| Formula | Symmetry | Theory | Result |
|---|---|---|---|
| Ga$_2$Sr$_5$N$_4$ | #64 | r2SCAN | highest phonon frequency 532 cm-1; mean phonon frequency 220 cm-1; Debye temperature of the mean phonon frequency 422 K; widest phonon gap 41 cm-1; zero point energy 40.9 meV/atom; isochoric specific heat at 298 K 0.385 J/(g K) |
| AgFeZr$_4$ | #124 | r2SCAN | electrons per atom (filled shells, Zr 4d) 3.1; band centre from the Fermi level (filled shells, Zr 4d) -1.47 eV; electrons per atom (filled shells, Fe 3d) 6.9; band centre from the Fermi level (filled shells, Fe 3d) -1.93 eV; electrons per atom (filled shells, Ag 4d) 9.7; band centre from the Fermi level (filled shells, Ag 4d) -5.63 eV |
| VLa$_2$LiO$_6$ | #5 | HSE06 | theoretical band gap 4.76 eV |
| Li8Sb | P-3m1 | r2SCAN | formation energy -0.31 eV/atom |